Q: What does r2SCAN give for MgCoGe [P4/nmm]?
A: The volume of the conventional unit cell (Z = 2) is 90.96 Å³ and the volume per atom is 15.16 Å³.

Q: What does r2SCAN+D4 give for HfTi4Se10 [P-3m1]?
A: The volume of the conventional unit cell is 345.2 Å³ and the number of atoms in the cell is 15.

Q: What does BLYP give for Ta2NbC3 [P4/nmm]?
A: The volume of the conventional unit cell (Z = 2) is 139.6 Å³ and the volume per atom is 11.63 Å³.

Q: What does PET-MAD-S 1.6 (machine-learned potential) give for V2W [P-3m1]?
A: The volume of the conventional unit cell is 43.19 Å³, the number of atoms in the cell is 3 and the volume per atom is 14.40 Å³.